DFT results

ZnTl₂SiP₄ (I-42m, No. 121) / MACE-MPA-0+D3(BJ) (machine-learned potential) / shear modulus (Hill average): 27.83 GPa / Young's modulus (Hill average): 74.86 GPa / elastic constant C11: 105.7 GPa / elastic constant C12: 64.86 GPa / elastic constant C13: 68.16 GPa / elastic constant C33: 111.6 GPa
MnCr2GeSe6 (R3) / MACE-MPA-0 (machine-learned potential) / shear modulus (Hill average): 27.50 GPa / Young's modulus (Hill average): 71.09 GPa / elastic constant C11: 98.34 GPa / elastic constant C12: 39.86 GPa / elastic constant C13: 40.98 GPa / elastic constant C33: 76.75 GPa
GdAgOTe (P4/nmm, No. 129) / DFT (PBEsol) / shear modulus (Hill average): 37.96 GPa / Young's modulus (Hill average): 97.80 GPa / elastic constant C11: 144.4 GPa / elastic constant C12: 58.11 GPa / elastic constant C13: 50.73 GPa / elastic constant C33: 98.99 GPa
BeAg₂GeS₄ (I-42m, No. 121) / PET-OMAD-S (machine-learned potential) / shear modulus (Hill average): 29.17 GPa / Young's modulus (Hill average): 77.32 GPa / elastic constant C11: 88.15 GPa / elastic constant C12: 60.89 GPa / elastic constant C13: 62.42 GPa / elastic constant C33: 125.0 GPa
Cu₂Ga₂Sn (P-3m1, No. 164) / PET-OMat-S (machine-learned potential) / shear modulus (Hill average): 10.61 GPa / Young's modulus (Hill average): 30.23 GPa / elastic constant C11: 90.86 GPa / elastic constant C12: 57.19 GPa / elastic constant C13: 55.71 GPa / elastic constant C33: 83.77 GPa
Ga₂B₄As₃Bi₃ (P3m1, No. 156) / MACE-MPA-0 (machine-learned potential) / shear modulus (Hill average): 35.52 GPa / Young's modulus (Hill average): 93.09 GPa / elastic constant C11: 135.0 GPa / elastic constant C12: 56.90 GPa / elastic constant C13: 48.99 GPa / elastic constant C33: 157.0 GPa
MgHg₃SSe₃ (P3m1, No. 156) / DFT (r2SCAN) / shear modulus (Hill average): 14.02 GPa / Young's modulus (Hill average): 38.52 GPa / elastic constant C11: 71.18 GPa / elastic constant C12: 44.63 GPa / elastic constant C13: 36.34 GPa
CuBGeS₄ (I-4, No. 82) / PET-MAD-S 1.6 (machine-learned potential) / shear modulus (Hill average): 34.50 GPa / Young's modulus (Hill average): 87.91 GPa / elastic constant C11: 95.49 GPa / elastic constant C12: 34.33 GPa / elastic constant C13: 58.74 GPa / elastic constant C33: 96.50 GPa
Mn₂AgSnS₄ (I-4, No. 82) / MACE-MPA-0 (machine-learned potential) / shear modulus (Hill average): 7.81 GPa / Young's modulus (Hill average): 22.24 GPa / Poisson's ratio (Hill average): 0.423 / longitudinal speed of sound in a polycrystal: 3.805 km/s / transverse speed of sound in a polycrystal: 1.387 km/s / elastic Debye temperature: 163.2 K
CuScTe₂ (I-42d, No. 122) / SevenNet-l3i5 (machine-learned potential) / shear modulus (Hill average): 7.89 GPa / Young's modulus (Hill average): 22.10 GPa / elastic constant C11: 44.37 GPa / elastic constant C12: 32.57 GPa / elastic constant C13: 34.06 GPa / elastic constant C33: 43.14 GPa
Cu₂Au₇ (P-31m, No. 162) / PET-OMAD-S (machine-learned potential) / shear modulus (Hill average): 23.36 GPa / Young's modulus (Hill average): 66.83 GPa / elastic constant C11: 190.8 GPa / elastic constant C12: 143.1 GPa / elastic constant C13: 140.2 GPa / elastic constant C33: 207.5 GPa
MgPb2SnSe2S2 (Cm), 1 + 1 superlattice / MACE-MPA-0 (machine-learned potential) / shear modulus (Hill average): 21.45 GPa / Young's modulus (Hill average): 55.66 GPa / highest zone-centre vibration of the computed cell: 204.7 cm⁻¹ / Poisson's ratio (Hill average): 0.297 / longitudinal speed of sound in a polycrystal: 3.447 km/s / transverse speed of sound in a polycrystal: 1.851 km/s